glassy Ga₀.₃₈Bi₀.₃₆Te₀.₂₆O₁.₆₃ | r2SCAN with HSE06's shift (remark: a learned potential made the glass) | calculated Tauc band gap: 3.633 eV | optical constant n at 633 nm: 2.138
C14H16FeN2O6 in P21/c | r2SCAN+rVV10 | elastic modulus c11: 45.7 GPa | elastic modulus c12: 17.6 GPa | elastic modulus c13: 27.4 GPa | elastic modulus c22: 23.4 GPa | elastic modulus c23: 17.9 GPa | elastic modulus c33: 42.6 GPa
BaMg₂B₂O₆ in P1̄ | DFT (r2SCAN) | hole mass 14° off [101]: 3.0 m₀ | hole mass 24° off [111̄]: 14 m₀ | hole effective mass at 15° from the normal to the ac plane: 19 m₀
BiAg₅Pd₆ in Immm | DFT (r2SCAN) | DOS at EF with SOC: 0.29 per eV per atom
Mn2CoNiSi2 in Pmc21, 1 + 1 superlattice | PET-OMat-S (machine-learned potential) | elastic-constant Debye temperature TD: 519.2 K
orthorhombic AgCsCl₂, vacancy on the Ag sublattice (VAg), in the growth that favours it most | r2SCAN+rVV10 with HSE06 band edges (remark: further charges may be stable) | formation energy with the Fermi level at midgap: -0.17 eV
PbBiO₅P in P1̄ | r2SCAN shifted to the HSE06 gap | refractive index extrapolated to infinite wavelength: 2.00 | high-frequency dielectric constant: 4.02 | real refractive index (589 nm): 2.05 | long-wavelength Δn: 0.052 | birefringence at 589 nm: 0.058 | V-number: 29
Fr2LiEuBr6 in Fm-3m | r2SCAN+rVV10 | energy above the hull (EAH): 0.0 meV/atom | crystal density: 5.26 g/cc | spin-orbit-corrected formation energy per atom: -1.943 eV per atom